- ordered Sc0.5In0.5N (space group P3m1), -2% isotropic strain within the (0001) plane: PET-MAD-S 1.6 (machine-learned potential) E_strain 7.363 meV atom⁻¹, average in-plane stress (tensile positive) -4.111 GPa
- Sc3In2N5 (space group R-3m), C substituting for N (site 1 of 3), 20% C: GGA-PBEsol computed electronic gap between occupied and empty levels 0.000 eV